{"compound": "monoclinic ordered TiTa₀.₈Nb₀.₂", "space_group": "C2/m", "method": "r2SCAN meta-GGA", "theoretical band gap [eV]": 0.00}